First-principles data

compound & space group & method & remark & result \\
\hline
NiMn & P-6m2 & PBEsol & doubtful & unit-cell volume (2 atoms) 20.53 Å³; volume per atom 10.27 Å³ \\
BaMg$_{2}$AgAl & I4mm, no. 107 & SOGGA & - & unit-cell volume 259.8 Å³; number of atoms in the cell 10 \\
AgTe$_{2}$ & Pa$\bar{3}$, no. 205 & r2SCAN+rVV10 & - & cell volume V (12 atoms) 337.1 Å³ \\
Ru$_{2}$HfGa & P4/mmm, no. 123 & r2SCAN & - & unit cell volume (4 atoms) 60.36 Å³ \\
3R-AgNiO$_{2}$ & R$\bar{3}$m, no. 166 & r2SCAN & - & unit cell volume (hexagonal axes) 135.7 Å³; number of atoms in the cell 12; volume per atom 11.31 Å³ \\
BSc$_{2}$N$_{3}$ & P3m1, no. 156 & MACE-MPA-0 (machine-learned potential) & - & volume of the unit cell 70.34 Å³; number of atoms in the cell 6 \\
YFe$_{4}$As$_{2}$ & P4$_{2}$/mnm, no. 136 & r2SCAN & - & cell volume V (Z = 2) 213.1 Å³ \\
HfSiO$_{4}$ & P$\bar{6}$m2, no. 187 & r2SCAN+rVV10 & - & conventional cell volume 272.9 Å³; number of atoms in the cell 12 \\
WSi$_{2}$N$_{4}$ & P6$_{3}$/mmc, no. 194 & r2SCAN & - & cell volume V 146.4 Å³; number of atoms in the cell 14 \\
Hf$_{4}$InGe & Cmmm, no. 65 & PET-MAD-S 1.6 (machine-learned potential) & - & unit cell volume 247.0 Å³; number of atoms in the cell 12 \\
Sc$_{2}$NiIn & P4/mmm, no. 123 & r2SCAN & - & unit-cell volume 75.92 Å³; number of atoms in the cell 4 \\
Hf$_{2}$Ta$_{5}$Co$_{6}$ & R$\bar{3}$m, no. 166 & r2SCAN & - & unit cell volume (hexagonal axes) 562.0 Å³; number of formula units Z 3 \\